[r2SCAN] Cd1 Pb1 Y1 (P-62m): net moment per formula unit = 0.00 μB
[SCAN] MnGa2 (P4/mmm) (remark: other calculations of this phase find no net moment): net moment per formula unit = 2.03 μB
[r2SCAN] SrNiAs (P63/mmc): net moment per formula unit = 0.2 μB
[r2SCAN+U+rVV10] Cu5ZnRuV6O23 (P21): net moment per formula unit = 0.00 μB
[HSE12s] Cr2 Ge1 Si1 Y1 (I4mm) (remark: not the ground state): net moment per formula unit = 7.13 μB
[r2SCAN] B1 Re1 (P6_3/mmc): net moment per formula unit = 0.00 μB
[r2SCAN+rVV10] Eu1 H1 I1 (P4/nmm): net moment per formula unit = 7.00 μB
[PBEsol] Mg2MnWO6 (P21/c) (remark: other calculations of this phase find no net moment): net moment per formula unit = 4.98 μB
[r2SCAN] Co1 Nb4 Ni1 W2 (R-3m) (remark: doubtful; another spin order may be lower): net moment per formula unit = 2.65 μB
[optPBE-vdW] C4 Cr2 Nb1 Ta1 (P2/m) (remark: another spin order may be lower): net moment per formula unit = 3.52 μB
[r2SCAN] N2 Sr2 Zn1 (I4/mmm): net moment per formula unit = 0.00 μB
[r2SCAN+rVV10] Br2 Nb1 S2 (C2/m): net moment per formula unit = 0.00 μB
[r2SCAN] Ni1 Pd2 (C222_1): net moment per formula unit = 1.54 μB
[r2SCAN] NaAu (sodium auride) (Fm-3m): net moment per formula unit = 0.00 μB
[r2SCAN] Bi1 In1 Ti6 (Amm2): net moment per formula unit = 0.00 μB
[r2SCAN] Fe1 Mn1 Ni5 Pt1 (Immm) (remark: another spin order may be lower): net moment per formula unit = 10.62 μB
[r2SCAN] Li2 Mg1 S4 Sn1 (P2/m): net moment per formula unit = 0.00 μB
[HSE06] Cr1 Fe4 Pd1 (F-43m): net moment per formula unit = 16.33 μB
[PBE0] Be2 F17 H4 Li2 Lu3 N1 Na1 (R3): net moment per formula unit = 0.00 μB
[r2SCAN] cubic LaMn7O12: net moment per formula unit = 28.0 μB
[PBEsol] Ag1 Cd2 V1 (P4/mmm): net moment per formula unit = 0.00 μB
[rev-vdW-DF2] Ge1 Hf1 Te4 (Pm): net moment per formula unit = 0.00 μB
[r2SCAN] La1 Na1 O6 Zr2 (Imm2): net moment per formula unit = 0.00 μB
[r2SCAN+rVV10] Ga3 K1 (I-4m2): net moment per formula unit = 0.00 μB